Computed values

## Y3NbO7 [#2], p-type transport
HSE06+SOC results
Seebeck coefficient S at T = 900 K and doping concentration 1e+18 cm⁻³: 827 uV/K
Seebeck coefficient S at T = 900 K and doping concentration 1e+19 cm⁻³: 629 uV/K
Seebeck coefficient S at T = 900 K and doping concentration 1e+20 cm⁻³: 431 uV/K
Seebeck coefficient S at T = 900 K and doping concentration 1e+21 cm⁻³: 235 uV/K